First-principles data

We ran r2SCAN+rVV10 on Pt3Se4 (R-3m) and found that its volume-normalised absorption cross-section of a small spherical particle in water over 400–700 nm is 15 μm²/μm³ and its volume-normalised absorption cross-section of a small spherical particle in water over 700–1350 nm is 3.9 μm²/μm³.
We ran r²SCAN on silver orthotellurate (Ag6TeO6) (No. 148) and found that its E_hull is 0.0 meV atom⁻¹, its cohesion energy is 3.29 eV atom⁻¹, its theoretical density is 7.78 g/cm3 and its E_form (SOC) is -0.473 eV atom⁻¹.
We ran PBEsol on CsKPbF6 (P312) and found that its minimum optical phonon frequency ω_min at the Γ point (imaginary modes negative) is 24.25 cm⁻¹, its mean clamped-ion dielectric constant is 2.018, its directionally averaged long-wavelength refractive index is 1.420 and its birefringence (ne − no) is -0.024.
When HfTi2Rh (No. 71) is calculated with r²SCAN, the calculated band gap is 0.00 eV.
We ran r²SCAN on Y4InC2S (No. 187) and found that its free-carrier plasma frequency is 2.66 eV, its root-mean-square Fermi velocity is 3.72 ×10⁵ m/s, its product of electrical resistivity ρ and carrier mean free path λ is 45.6 ×10⁻¹⁶ Ω m², its lowest free-carrier plasma energy is 0.18 eV, its plasma frequency along the direction where it is highest is 3.26 eV and its ρλ along the most favorable axis is 30.7 ×10⁻¹⁶ Ω m².
When Sc3Zn2Ga4 (C2/m) is calculated with r²SCAN, the CIE 1976 lightness is 75, the a* is 1, the CIE b* is 2 and the chroma C* is 2.
We ran r2SCAN+rVV10 on RuO3 (Pm-3m) and found that its theoretical density is 4.85 g/cm3, its formation energy ΔEcp relative to the most competing phases is 201 meV atom⁻¹, its cohesion energy is 4.56 eV atom⁻¹ and its total DOS at the Fermi energy is 0.45 per eV per atom.
When Cd5HgS3Te3 (No. 8) is calculated with LAK, the hole effective mass (harmonic mean over directions) is 0.280 m₀.